Formula	Space group	Functional	Result
ScTiSbO6	P-31c	r2SCAN shifted to the HSE06 gap	index of refraction at 589 nm for light polarized perpendicular to the c-axis 2.18; refractive index along the c axis at 589 nm 2.06
LaGdS<sub>3</sub>	#62	r2SCAN shifted to the HSE06 gap	n (E ∥ a, λ = 589 nm) 2.83; refractive index n along [010] at λ = 589 nm 2.85; refractive index along the c axis at 589 nm 2.88
KCeCr<sub>2</sub>O<sub>8</sub>	#164	r2SCAN+U shifted to the HSE06 gap	index of refraction at 589 nm for light polarized perpendicular to the c-axis 1.90; refractive index along the c axis at 589 nm 1.98
NaTlPb<sub>2</sub>Cl<sub>6</sub>	#146	r2SCAN shifted to the HSE06 gap + spin-orbit coupling	index of refraction at 589 nm for light polarized perpendicular to the c-axis 2.10; refractive index along the c axis at 589 nm 2.06